DFT results

1. Pt9Zr2Ge in P4/mmm, #123: r²SCAN NN Pt–Ge separation 2.81 Å, NN Pt–Pt separation 2.81 Å, NN Zr–Pt separation 2.82 Å
2. V3Si2O8 in Pc: r2SCAN+U NN Si–O separation 1.62 Å, NN V–O separation 1.96 Å
3. IrErGe2 in Immm, #71: r²SCAN NN Ge–Ge separation 2.45 Å, NN Ir–Ge separation 2.45 Å, NN Er–Ge separation 2.91 Å, NN Er–Ir separation 3.14 Å
4. Rh3MnNa3O8 in R-3m, #166: r2SCAN+U NN Mn–O separation 1.93 Å, NN Rh–O separation 2.05 Å, NN Na–O separation 2.36 Å
5. ZnNi2Hf3 in P4/mmm, #123: r²SCAN NN Hf–Ni separation 2.72 Å, NN Hf–Zn separation 2.84 Å
6. Ga5Ni3Zr2 in Cmc21, #36: r²SCAN NN Ni–Ga separation 2.36 Å, NN Zr–Ni separation 2.62 Å
7. AuPtSc2 in Amm2, #38: r²SCAN NN Sc–Pt separation 2.73 Å, NN Sc–Au separation 2.77 Å
8. C12H6F6N2O in C2/c, #15: r2SCAN+rVV10 NN C–H separation 1.08 Å, NN C–N separation 1.32 Å, NN C–F separation 1.34 Å, NN C–O separation 1.37 Å
9. VAcO3 in Imma, #74: r2SCAN+U NN V–O separation 2.00 Å, NN Ac–O separation 2.53 Å
10. C8H8Cl2N4Zn in Ccce, #68: r2SCAN+rVV10 NN C–H separation 1.08 Å, NN C–N separation 1.33 Å, NN Zn–N separation 2.18 Å, NN Zn–Cl separation 2.42 Å
11. NiHf2As in P21/m, #11: r²SCAN NN Ni–As separation 2.40 Å, NN Hf–Ni separation 2.65 Å
12. C16H22N2 in P-1, #2: r2SCAN+rVV10 NN H–N separation 1.02 Å, NN C–H separation 1.08 Å, NN C–N separation 1.37 Å, NN C–C separation 1.38 Å